1. triclinic C16H10Br2F4N6O2 (P-1, #2): r²SCAN+rVV10 cell volume (40 atoms) 437.6 Å³, volume per atom 10.94 Å³
2. B4 magnesium selenide: PBEsol+SOC cell volume V 104.6 Å³, number of formula units Z 2, volume per atom 26.15 Å³
3. WCuAl4 (P4/mmm): PBEsol cell volume V 101.6 Å³, number of atoms in the cell 6, volume per atom 16.93 Å³
4. CaIn2Sb2 (R-3m): r²SCAN+rVV10 volume of the unit cell (hexagonal axes, Z = 3) 476.2 Å³, volume per atom 31.75 Å³
5. rhombohedral C2TaTi (R3m, #160): PBE unit cell volume (hexagonal axes) 164.3 Å³, number of formula units Z 3
6. tetragonal As2GaPd7 (I4/mmm, #139): MACE-MPA-0 (machine-learned potential) unit cell volume 325.7 Å³, number of atoms in the cell 20, volume per atom 16.28 Å³
7. tetragonal Ce3HfO8 (P4/mmm, #123): PBE volume of the unit cell (12 atoms) 154.5 Å³
8. TaSn2 (I4/mcm): r²SCAN+SOC cell volume (Z = 4) 267.3 Å³, volume per atom 22.27 Å³
9. Sc5RhAg4 (P4/mmm): PET-OMAD-S (machine-learned potential) cell volume V 186.3 Å³, number of atoms in the cell 10
10. trigonal C2NVZr2 (P-3m1, #164): OFR2 volume of the unit cell 67.41 Å³, number of atoms in the cell 6
11. tetragonal SiCl4 (silicon tetrachloride) (I-42m, #121): LDA volume of the conventional unit cell (10 atoms) 247.9 Å³, volume per atom 24.79 Å³
12. monoclinic O6Si2Sn (C2, #5): PBE cell volume V 266.1 Å³, number of formula units Z 2
13. Pd2Sn2Te7Se (P1): PET-MAD-S 1.6 (machine-learned potential) cell volume (12 atoms) 358.0 Å³
14. trigonal Be4Cd2Se3Te3 (P3m1, #156): HSE06 cell volume 281.6 Å³, number of formula units Z 1
15. monoclinic Cu10GeSn (C2/m, #12): r2SCAN unit cell volume 302.6 Å³, number of formula units Z 2, volume per atom 12.61 Å³
16. Ca2PH (P4/nmm): r2SCAN volume of the unit cell 151.8 Å³, number of atoms in the cell 8
17. monoclinic Co5Ni5Pd2 (C2/m, #12): r2SCAN unit-cell volume (Z = 2) 274.7 Å³, volume per atom 11.45 Å³
18. orthorhombic CH3SiNO (Pnma, #62): r²SCAN+rVV10 unit cell volume 335.9 Å³, number of formula units Z 4, volume per atom 12.00 Å³
19. monoclinic Ir3Sc2Ti (P2/m, #10): HSE06 unit cell volume (6 atoms) 95.70 Å³
20. monoclinic BrCa4Cl3O4 (Cm, #8): rVV10 volume of the conventional unit cell 484.8 Å³, number of formula units Z 2
21. tetragonal CHf2InZr (P4/mmm, #123): PBEsol unit cell volume (5 atoms) 90.40 Å³
22. monoclinic AlAs2Ga (Cm, #8): PET-OMat-S (machine-learned potential) cell volume V 378.8 Å³, number of formula units Z 4, volume per atom 23.67 Å³
23. tetragonal BrClCs2F2 (I4mm, #107): PET-MAD-S 1.6 (machine-learned potential) unit cell volume (Z = 2) 362.1 Å³, volume per atom 30.18 Å³
24. tetragonal Al2Dy3Mn6 (I-42m, #121): PBE cell volume V 782.3 Å³, number of formula units Z 4, volume per atom 17.78 Å³